Simulation summary

formula, symmetry, method, shear modulus [GPa], Young's modulus [GPa]
LaRhZn2, "Cmcm, orthorhombic", r²SCAN, 20, 56
CsCaNi4As4, "P4/mmm, tetragonal", r²SCAN, 27, 70